[DFT-r2SCAN] tetragonal ThPtSi (space group No. 109): unit-cell volume = 256.2 Å³, number of formula units Z = 4
[PET-OMAD-S (machine-learned potential)] orthorhombic BeCdSe2 (space group No. 26): unit-cell volume (Z = 2) = 175.2 Å³, volume per atom = 21.89 Å³
[DFT-r2SCAN] Fe3GaO6 (space group Pc): unit-cell volume (Z = 2) = 198.4 Å³, volume per atom = 9.920 Å³
[rev-vdW-DF2] molybdic anhydride-II: unit-cell volume (Z = 2) = 102.0 Å³
[r2SCAN+rVV10] rhombohedral Ti14V8SiCH3Se42 (space group No. 146): unit-cell volume (hexagonal axes, Z = 3) = 4608 Å³
[r2SCAN+SOC] orthorhombic CuGe2As3 (space group No. 44): unit-cell volume (Z = 2) = 264.1 Å³
[r2SCAN+rVV10] monoclinic V6SeS11 (space group No. 6): unit-cell volume = 323.6 Å³, number of atoms in the cell = 18, volume per atom = 17.98 Å³
[HSEsol] orthorhombic LaNi (space group No. 63): unit-cell volume = 176.2 Å³, number of formula units Z = 4, volume per atom = 22.03 Å³